We ran PBEsol on Mn2SrSb2 (space group P-3m1) (+1% (0001) biaxial strain) (remark: not the ground state) and found that its average DOS within approximately ±0.2 eV of the Fermi level is 1.242 states/eV per atom, its near-EF spin polarization is -51.82 %, its largest local magnetic moment (spin contribution) is 3.305 μ_B, its strain energy is 1.497 meV per atom and its mean in-plane stress σ∥ (positive = tensile) is 0.752 GPa.

When GaLa4NTe (space group Cmcm) is calculated with r²SCAN+rVV10, the electric field gradient Vzz at Ga is -0.64 ×10²¹ V/m², the Ga-site field-gradient asymmetry parameter is 0.38, the magnitude of e²qQ/h at the Ga site is 2.64 MHz, the highest Ga NQR frequency is 1.35 MHz, the electric field gradient Vzz at N is 3.31 ×10²¹ V/m² and the N-site field-gradient asymmetry parameter is 0.07.